[r²SCAN-L] Nb5B2As (space group Fmmm), neutral Nb vacancy (3-fold site), 32-atom cell, from the pure elements (remark: doubtful: it includes the strain energy of another functional's geometry): formation energy E_f = 3.64 eV
[r²SCAN+rVV10] monoclinic AgP2Se6 (space group C2/c): mean atomic volume = 25.4 Å3/atom
[r²SCAN+rVV10 with HSE06 band edges] strontium peroxide (001) [I4/mmm]/NaInSe2(10-14) [R-3m]: valence-band offset (SrO2 minus NaInSe2) = -0.54 eV, conduction-band offset (SrO2 minus NaInSe2) = 2.38 eV
[r2SCAN] tetragonal NiCuZn2 (space group P4/mmm): CIELAB lightness L* = 77, CIELAB a* = -4, b* = 1, chroma C* = 4
[r²SCAN+U, scaled to measurement] tetragonal Cs2ZnF4 (space group I4/mmm): Mn²⁺ luminescence energy from r2SCAN+U = 2.03 eV
[r2SCAN] orthorhombic W2B3 (space group Cmcm): density = 14.17 g/cm³, E_compound − E_competing phases = 180 meV per atom, crystal binding energy relative to isolated atoms = 7.09 eV per atom, total density of states (TDOS) at EF = 0.35 per eV per atom
[LDA] trigonal W2VS5Te (space group P3m1): magnetization M = 0.04 Bohr magnetons per atom
[r2SCAN] monoclinic SrCu3As2 (space group C2/m): bare Drude plasma energy = 3.21 eV, minimum unscreened ħω_p over polarizations = 2.06 eV, lowest volume plasmon energy Ep = 14.66 eV, opaque-surface solar absorptance α_sol = 56 %, daylight transmission at 10 nm thickness = 32 %, width of the photon-energy range with hyperbolic dispersion = 0.00 eV